Simulation summary

Within r2SCAN, rhombohedral Sc$_{4}$Ni$_{2}$PdIn (space group R$\bar{3}$m, #166) is found to have an average interband contribution to Im(ε) in the 800–2500 nm range of 27.
Within r2SCAN, tetragonal BaMg$_{2}$PdGa (space group P4/mmm, #123) is found to have an average interband contribution to Im(ε) in the 800–2500 nm range of 17.
Within r2SCAN, tetragonal Ta$_{5}$FeRu$_{4}$ (space group P4/mmm, #123) is found to have an average interband contribution to Im(ε) in the 800–2500 nm range of 44.
orthorhombic YZn$_{2}$Ga (space group Amm2, #38) was studied in r2SCAN, where its average interband contribution to Im(ε) in the 800–2500 nm range equals 34.
orthorhombic Ir$_{3}$PtCu$_{2}$B$_{3}$ (space group Amm2, #38) was studied in r2SCAN, where its average interband contribution to Im(ε) in the 800–2500 nm range equals 27.
Within r2SCAN, Mn2Co2Ni2InGa (space group P-4m2) is found to have an average interband contribution to Im(ε) in the 800–2500 nm range of 8.9.
Within r2SCAN, TiCu4Zn3 (space group P4/mmm) is found to have an average interband contribution to Im(ε) in the 800–2500 nm range of 39.
Within r2SCAN, trigonal Ti$_{2}$Rh$_{4}$Zn$_{3}$ (space group P$\bar{3}$m1, #164) is found to have an average interband contribution to Im(ε) in the 800–2500 nm range of 31.
Within r2SCAN, monoclinic Y$_{6}$Ge$_{2}$AsS$_{3}$ (space group C2/m, #12) is found to have an average interband contribution to Im(ε) in the 800–2500 nm range of 5.6.
orthorhombic RhPdGe$_{2}$ (space group Pmc2$_{1}$, #26) was studied in r2SCAN, where its average interband contribution to Im(ε) in the 800–2500 nm range equals 21.
Within r2SCAN, cubic SrHg (space group Pm$\bar{3}$m, #221) is found to have an average interband contribution to Im(ε) in the 800–2500 nm range of 27.
Within r2SCAN, orthorhombic Ti$_{3}$MoC$_{3}$ (space group Cmcm, #63) is found to have an average interband contribution to Im(ε) in the 800–2500 nm range of 36.
ScPd3Pt (space group C2/m) was studied in r2SCAN, where its average interband contribution to Im(ε) in the 800–2500 nm range equals 40.
BaRuGe (space group P4/nmm) was studied in r²SCAN+rVV10, where its average interband contribution to Im(ε) in the 800–2500 nm range equals 25.
Within r2SCAN, orthorhombic HfRu$_{4}$Ga$_{3}$ (space group Pmmm, #47) is found to have an average interband contribution to Im(ε) in the 800–2500 nm range of 22.
Within r2SCAN, trigonal La$_{2}$Au$_{6}$Zn (space group P$\bar{3}$m1, #164) is found to have an average interband contribution to Im(ε) in the 800–2500 nm range of 38.
TaRuRhPt (space group Pmmm) was studied in r2SCAN, where its average interband contribution to Im(ε) in the 800–2500 nm range equals 30.
Within r2SCAN, tetragonal ScPd$_{5}$Ge (space group P4/mmm, #123) is found to have an average interband contribution to Im(ε) in the 800–2500 nm range of 18.
Sc2MgAg3 (space group P-3m1) was studied in r2SCAN, where its average interband contribution to Im(ε) in the 800–2500 nm range equals 24.
Sc4Ru2RhIn (space group R-3m) was studied in r2SCAN, where its average interband contribution to Im(ε) in the 800–2500 nm range equals 44.
Within r2SCAN, cubic FeRh$_{7}$ (space group Fm$\bar{3}$m, #225) is found to have an average interband contribution to Im(ε) in the 800–2500 nm range of 86.
Within r2SCAN, HfNbSi (space group Pnma) is found to have an average interband contribution to Im(ε) in the 800–2500 nm range of 37.
tetragonal ZrPd$_{6}$Pt (space group P4/mmm, #123) was studied in r2SCAN, where its average interband contribution to Im(ε) in the 800–2500 nm range equals 41.
Within r2SCAN, tetragonal NiIrCu$_{2}$ (space group P4mm, #99) is found to have an average interband contribution to Im(ε) in the 800–2500 nm range of 68.
orthorhombic YAlB$_{4}$ (space group Pbam, #55) was studied in r2SCAN, where its average interband contribution to Im(ε) in the 800–2500 nm range equals 32.
Within r2SCAN, rhombohedral Y$_{2}$Zn$_{16}$Si (space group R3m, #160) is found to have an average interband contribution to Im(ε) in the 800–2500 nm range of 46.
Within r2SCAN, hexagonal TiNbCP (space group P$\bar{6}$m2, #187) is found to have an average interband contribution to Im(ε) in the 800–2500 nm range of 41.
Within r2SCAN, cubic MgSc$_{6}$S$_{8}$ (space group Fm$\bar{3}$m, #225) is found to have an average interband contribution to Im(ε) in the 800–2500 nm range of 2.4.
Within r2SCAN, rhombohedral Ti$_{2}$PTe (space group R3m, #160) is found to have an average interband contribution to Im(ε) in the 800–2500 nm range of 28.
Within r2SCAN, rhombohedral Sc$_{4}$Ni$_{2}$CuGa (space group R$\bar{3}$m, #166) is found to have an average interband contribution to Im(ε) in the 800–2500 nm range of 25.
Within r2SCAN, tetragonal MnPdAl$_{2}$ (space group P4/mmm, #123) is found to have an average interband contribution to Im(ε) in the 800–2500 nm range of 10.
Within r2SCAN, Ce1 Cu2 Si2 (space group I4/mmm) is found to have an average interband contribution to Im(ε) in the 800–2500 nm range of 40.